First-principles data

Compound, Space group, Method, Net moment [μB/formula unit]
Na2InTi(PO4)3, "Cc, no. 9", r2SCAN+rVV10, 0.00